Computed values

| Crystal | Symmetry | Method | Remark | Result |
|---|---|---|---|---|
| SrMgPdGe₂ | F222, orthorhombic | r²SCAN | - | unit-cell volume (Z = 4) 416.0 Å³ |
| GeSi₄C₅ | R3m, rhombohedral | GFN1-xTB (tight binding) | - | unit-cell volume (hexagonal axes) 344.4 Å³; number of formula units Z 3 |
| WNiCu | Cmmm, orthorhombic | r²SCAN | - | volume of the unit cell 152.1 Å³; number of atoms in the cell 12; volume per atom 12.67 Å³ |
| La11Ni4Zn9 | Cmmm | r²SCAN | - | unit cell volume (Z = 2) 1152 Å³; volume per atom 23.99 Å³ |
| Co₂BO₃F | R-3c, rhombohedral | HSE | not the ground state | unit cell volume (hexagonal axes, Z = 6) 682.9 Å³ |
| Mg₃Y₃Ir₂Au | P-62m, hexagonal | GGA-PBEsol | - | unit cell volume (Z = 1) 185.3 Å³ |
| zinc-blende SiGe | F-43m, cubic | GGA-PBEsol | - | unit cell volume 169.9 Å³; number of formula units Z 4; volume per atom 21.24 Å³ |
| LiAl₂TaO₆ | R-3, rhombohedral | r²SCAN | - | cell volume (hexagonal axes) 304.3 Å³; number of formula units Z 3 |